Computed values

Calculations on orthorhombic CuSbSe [Pmn21] with r2SCAN meta-GGA yield a cell volume (6 atoms) of 128.2 Å³ and a volume per atom of 21.37 Å³.
Calculations on cubic Ru2ZrSi [Fm-3m] with r2SCAN meta-GGA yield a cell volume of 235.5 Å³, a number of atoms in the cell of 16 and a volume per atom of 14.72 Å³.
With DFT (PBEsol), we obtain for alpha′-Ag3In a cell volume of 70.87 Å³, a number of formula units Z of 1 and a volume per atom of 17.72 Å³.
Calculations on Heusler Ru2HfSn with HSE06+D3 yield a cell volume of 251.0 Å³, a number of formula units Z of 4 and a volume per atom of 15.69 Å³.
Calculations on Y2GeTe7 [Cmm2] with vdW-DF-cx yield a cell volume (Z = 2) of 582.4 Å³.
With r2SCAN+D3(BJ)-ATM, we obtain for rhombohedral NaLiTiTeO6 [R3] a cell volume (hexagonal axes, Z = 3) of 345.5 Å³.
Calculations on tetragonal HfIr2Ga [I4/mmm] with MS0 yield a cell volume (Z = 2) of 121.8 Å³ and a volume per atom of 15.22 Å³.
Calculations on LiMn2SbO6 [R3] with r2SCAN meta-GGA yield a cell volume (hexagonal axes, 30 atoms) of 320.1 Å³.
Calculations on Cd4GeSiO8 [P2/m] with DFT (PBEsol) yield a cell volume (14 atoms) of 157.0 Å³.
Calculations on MgHg2STe2 [Cm] with HSE06 hybrid DFT yield a cell volume of 374.6 Å³ and a number of formula units Z of 2.
With r2SCAN meta-GGA, we obtain for hexagonal WBeB [P-6m2] a cell volume of 27.69 Å³ and a number of atoms in the cell of 3.
With DFT (PBEsol), we obtain for monoclinic KSeO2F [P21/m] a cell volume of 183.1 Å³ and a number of atoms in the cell of 10.
With r2SCAN meta-GGA, we obtain for tetragonal Y5CoHg4 [P4/mmm] a cell volume of 243.1 Å³, a number of formula units Z of 1 and a volume per atom of 24.31 Å³.
With DFT (PBE), we obtain for monoclinic FeF2 [Cm] a cell volume (24 atoms) of 331.0 Å³.
Calculations on orthorhombic CrAlO2Cl2 [Pmm2] with rev-vdW-DF2 yield a cell volume (6 atoms) of 92.29 Å³.
Calculations on tetragonal Co2HfV [P4/mmm] with r2SCAN-L yield a cell volume of 56.20 Å³, a number of formula units Z of 1 and a volume per atom of 14.05 Å³.